DFT results

When Nb3Pt on 3C-SiC(001) is calculated with r²SCAN with HSE06 band edges (remark: this method failed its lab check), the n-type Schottky barrier is 0.46 eV and the p-type Schottky barrier is 1.76 eV.
When cubic Au(110) on tetragonal AlInAs₂(100) [zincblende (110)] is calculated with r²SCAN+rVV10 with HSE06 band edges (remark: this method failed a lab check: a barrier's change between two metals on one substrate), the n-type Schottky barrier is 0.693 eV and the p-type Schottky barrier is 0.705 eV.
We ran r²SCAN with HSE06 band edges on Rh3Se8 on Ge(111) (remark: this method failed its lab check) and found that its n-type Schottky barrier is 0.27 eV and its p-type Schottky barrier is 0.38 eV.
When Pt on InAs(110) is calculated with r²SCAN with HSE06 band edges (remark: this method failed a lab check: a barrier's change between two contacts on one III–V crystal; this method failed a lab check: a barrier's change between two nitrides or other such compounds on Si or Ge), the n-type Schottky barrier is -0.34 eV and the p-type Schottky barrier is 0.59 eV.
When Im-3m Mo(100) on P63mc ZnO(10-10) is calculated with r²SCAN+rVV10 with HSE06 band edges (remark: this method failed a lab check: a barrier's change between two metals on one substrate), the n-type Schottky barrier is -0.0549 eV and the p-type Schottky barrier is 2.58 eV.
We ran r²SCAN with hybrid band edges on a film of Si₀.₆La₀.₄O₁.₁N₀.₄₇ on 4H-SiC (remark: a learned potential made the glass; this method failed a lab check: barrier for electrons) and found that its electron tunneling barrier is 1.43 eV.
When tetragonal Mo₃B₂(110) on cubic Mg₂Sn(111) is calculated with r²SCAN+rVV10 with HSE06 band edges (remark: this method failed a lab check: a barrier's change between two metals on one substrate), the n-type Schottky barrier is -0.0985 eV and the p-type Schottky barrier is 0.140 eV.
When Hf3Si2 on CdZnTe2(001) is calculated with r²SCAN with HSE06 band edges (remark: this method failed a lab check: a barrier's change between two contacts on one III–V crystal; this method failed a lab check: a barrier's change between two nitrides or other such compounds on Si or Ge), the n-type Schottky barrier is 0.71 eV and the p-type Schottky barrier is 0.77 eV.
We ran r²SCAN with HSE06 band edges on YNi on 4H-SiC(000-1) (remark: this method failed its lab check) and found that its n-type Schottky barrier is 1.70 eV and its p-type Schottky barrier is 1.43 eV.
When the TaIr₃/AlN(0001̄) contact is calculated with r²SCAN with HSE06 band edges (remark: this method failed its lab check), the n-type Schottky barrier is 2.12 eV and the p-type Schottky barrier is 3.49 eV.
When the Sn(100)/BaWO₄(001) (scheelite type) interface is calculated with r²SCAN+rVV10 with HSE06 band edges, the n-type Schottky barrier is 2.39 eV.
We ran r²SCAN+rVV10 with HSE06 band edges on orthorhombic NiGe(001) on tetragonal Ca₄As₂O(101) (remark: this method failed a lab check: a barrier's change between two metals on one substrate) and found that its n-type Schottky barrier is 1.01 eV and its p-type Schottky barrier is 0.85 eV.
We ran r²SCAN with HSE06 band edges on the WGe₂/CdSe(101̄0) contact (remark: this method failed a lab check: a barrier's change between two contacts on one III–V crystal; this method failed a lab check: a barrier's change between two nitrides or other such compounds on Si or Ge) and found that its n-type Schottky barrier is 0.0181 eV and its p-type Schottky barrier is 1.40 eV.
When a film of LaSmO₃ on GaN is calculated with r²SCAN with hybrid band edges (remark: a learned potential made the glass; this method failed a lab check: barrier for electrons; 4f levels left out), the electron tunneling barrier is 1.788 eV.
When the Cu(111)/TiO₂(101) (rutile structure) interface is calculated with r²SCAN+rVV10 with HSE06 band edges, the n-type Schottky barrier is 0.477 eV.
We ran r²SCAN+rVV10 with HSE06 band edges on Fm-3m Ag(110) on Aem2 Bi2TeO5(100) (remark: this method failed a lab check: a barrier's change between two metals on one substrate) and found that its n-type Schottky barrier is 0.576 eV and its p-type Schottky barrier is 2.51 eV.